Calculated properties

AgCa2O6At in R3, At_{Ag}^×, 40-atom cell, from the pure elements
functional: HSE
remark: doubtful: it includes the strain energy of another functional's geometry
defect formation energy: -0.8 eV

Sn2Pt2TaLa in Pmn21
functional: HSE
calculated band gap: 0.9 eV

MoW7Se16 in P-6m2, Se_{Mo}, in the growth that favours it most
functional: r²SCAN+rVV10 with HSE06 band edges
formation energy with Fermi level at valence band top (charge +1): 2.83 eV
formation energy with Fermi level at valence band top (charge 0): 2.91 eV
formation energy with Fermi level at valence band top (charge -1): 3.79 eV
formation energy with Fermi level at valence band top (charge -2): 5.14 eV

GaFeGe in I4mm
functional: r²SCAN
energy of formation: 0.1 eV/atom

CaBe13 in Fm-3c
functional: r²SCAN
elastic constant (C11): 293 GPa
elastic constant (C12): 3.4 GPa
elastic constant (C44): 116 GPa

Co6ReTa6 in R-3m
functional: r²SCAN
density: 14.86 g/cm³
energy above competing phases: 62 meV/atom
cohesive energy: 6.61 eV/atom
states at Fermi level: 0.76 per eV per atom

AlZnAsSe in R3m, Li_{Zn}
functional: r²SCAN with HSE06 band edges
remark: further charges may be stable
zero phonon line (electron capture at charge 0): 1.90 eV
relaxation energy (electron capture at charge 0): 0.50 eV
mean phonon energy (electron capture at charge 0): 32 meV
lower bound on the Huang Rhys factor (electron capture at charge 0): 15.8
classical barrier to nonradiative capture (electron capture at charge 0): 0.98 eV
emission peak if radiative (electron capture at charge 0): 1.40 eV

MgIn2SnO6 in R3
functional: r²SCAN
gap slope with pressure: 37.5 meV/GPa
calculated gap slope with log volume: -6.05 eV
calculated least direct gap slope with log volume: -6.07 eV
hydrostatic bulk modulus: 161 GPa

D022-GaMn3 in I4/mmm, -2% uniaxial strain along [001]
functional: PET-OMat-S (machine-learned potential)
remark: without LO-TO splitting
top optical phonon: 286 cm-1

TaRhSi in P21/m
functional: r²SCAN
interband ε2 (0.5 eV): 39
interband ε2 (0.75 eV): 26
interband ε2 (1 eV): 25
interband ε2 (1.25 eV): 25
interband ε2 (1.5 eV): 25
interband ε2 (2 eV): 29

AlSrF6 in Fm-3m, +2.4% biaxial strain in the (001) plane
functional: r²SCAN
lowest optical phonon at the zone centre (negative if imaginary): 49.18 cm⁻¹

MoSrBa2O6 in I4/m
functional: r²SCAN shifted to the HSE06 gap
refractive index at long wavelengths: 2.12
electronic permittivity: 4.48
refractive index at 589 nm: 2.19
birefringence at long wavelengths: 0.010
birefringence at 589 nm: 0.008
Abbe number: 19

Al3Pd2La in P6/mmm
functional: GGA-PBEsol
density of states within about 0.2 eV of the Fermi level: 0.471 states/eV per atom
Drude plasma energy (mean over directions): 5.384 eV
Drude plasma energy (in the basal plane): 5.501 eV
Drude plasma energy (along c): 5.141 eV
resistivity times mean free path, ρλ (mean over directions): 11.81 10⁻¹⁶ Ω m²
resistivity times mean free path, ρλ (in the basal plane): 10.72 10⁻¹⁶ Ω m²

TeSe2 in C2
functional: r²SCAN+rVV10 and r²SCAN
remark: signs depend on the cell's orientation
piezoelectric stress coefficient (e34): -0.22 C/m²
piezoelectric stress coefficient (e36): 0.19 C/m²

strontium hafnate(001) slab in Cmcm, outermost layer Sr2O2, subsurface O, from the bulk band edges
functional: r²SCAN
surface ionization energy: 4.3 eV

AgSiP in R3m
functional: r²SCAN
highest phonon frequency: 531 cm-1
highest longitudinal phonon frequency at gamma: 531 cm-1
mean phonon frequency: 249 cm-1
Debye temperature of the mean phonon frequency: 477 K
widest phonon gap: 144 cm-1
zero point energy: 46.3 meV/atom

K2ZrSi3O9 in P63/m
functional: r²SCAN
electron Frohlich coupling: 3.10
electron polaron binding: 187 meV
electron polaron mass: 1.0 m_e
hole Frohlich coupling: 10.7
mean longitudinal polar phonon: 58 meV

Nb4InC2P in P-6m2
functional: r²SCAN
remark: metallic, and in good metals electrons carry most of the heat
electronic thermal conductivity by Wiedemann Franz at 300 K: 24 W/(m K)
bulk over shear modulus: 1.70
longitudinal sound speed: 6.64 km/s
transverse sound speed: 3.81 km/s
mean sound speed: 4.23 km/s
Debye temperature: 514 K
minimum lattice thermal conductivity: 1.3 W/(m K)

a-Si2N2O, H_{O}, mean over sites
functional: HSE
remark: this method missed its lab check in oxides; a learned potential made the glass; only 2 of 6 sites gave a value
vertical level above valence band (charge +1 to 0): 4.06 eV
vertical level below conduction band (charge +1 to 0): 0.86 eV

magnesium tetraboride in Pnma, electrons as charge carriers
functional: r²SCAN with spin–orbit coupling
remark: The undoped crystal's own electrons and holes change the coefficient by 10 μV/K or more up to 10¹⁹ per cm³ at 600 K and up to 10¹⁹ at 900 K, and the second set's often at heavier doping and lower temperature too. Those values, of which some even have their sign reversed, hang on the gap, and on giving electrons and holes the same relaxation time. r2SCAN usually makes a gap too narrow. HSE06 gives these bands a gap of 0.67 eV
Seebeck coefficient at 300 K (doping 1e+18 per cm³): -563 μV/K
Seebeck coefficient at 300 K (doping 1e+19 per cm³): -366 μV/K
Seebeck coefficient at 300 K (doping 1e+20 per cm³): -179 μV/K
Seebeck coefficient at 300 K (doping 1e+21 per cm³): -47 μV/K

Nb6SrK2Cl18 in R-3
functional: r²SCAN
rms displacement along one axis at 298 K (K): 0.227 Å
rms displacement along one axis at 298 K (Sr): 0.124 Å
rms displacement along one axis at 298 K (Nb): 0.101 Å
rms displacement along one axis at 298 K (Cl): 0.134 Å

CrAsS4 in C2/m
functional: r²SCAN+rVV10 shifted to the HSE06 gap
refractive index at long wavelengths: 3.53
electronic permittivity: 12.5
refractive index at 589 nm: 3.21
birefringence at long wavelengths: 0.837
birefringence at 589 nm: 0.675
onset of direct absorption at 1 per μm: 0.72 eV

Sn3Ti5P in P63/mcm
functional: r²SCAN
states at the Fermi level: 0.56 per eV per atom

α-strontium metasilicate
functional: HSE
lowest optical phonon at the zone centre (negative if imaginary): 86.39 cm⁻¹

SnGa3Y4 in Pmm2
functional: r²SCAN
bulk modulus: 72 GPa

CuMgSr2 in P4mm
functional: r²SCAN+SOC
volume: 32 Å³/atom

CaPdCu2Ga4 in R-3m
functional: r²SCAN
unscreened plasma energy of free electrons: 5.75 eV
least unscreened plasma energy over polarisations: 1.51 eV
lowest plasmon: 13.54 eV
plasmonic quality −ε1/ε2 at 633 nm: 0.28
sunlight absorbed by an opaque piece: 35 %
daylight through a 10 nm film: 33 %

dibarium trisilicate in P21
functional: r²SCAN
elastic constant (C11): 97.9 GPa
elastic constant (C12): 36.8 GPa
elastic constant (C13): 53.5 GPa
elastic constant (C22): 106 GPa
elastic constant (C23): 32.1 GPa
elastic constant (C33): 117 GPa

lanthanum chromium oxide(210) slab in Pm-3m, outermost layer a half layer of LaO, subsurface CrO2
functional: r²SCAN+U
empty surface states below conduction bottom: 0.86 eV
tensile surface stress averaged over directions: 0.2 N/m

GaPtHf in P-62c
functional: r²SCAN
unscreened plasma energy of free electrons: 1.83 eV
least unscreened plasma energy over polarisations: 1.05 eV
lowest plasmon: 17.39 eV
sunlight absorbed by an opaque piece: 47 %
daylight through a 10 nm film: 17 %
width of hyperbolic range: 0.00 eV

YPb2KBr8 in P2/m
functional: r²SCAN+rVV10
mean electron mass: 0.72 m_e

WLiRbO4 in I-4
functional: r²SCAN
lowest optical phonon at the zone centre (negative if imaginary): 74.52 cm⁻¹
mean electronic relative permittivity: 2.452
long-wavelength refractive index (mean over directions): 1.566
birefringence (extraordinary less ordinary index): 0.006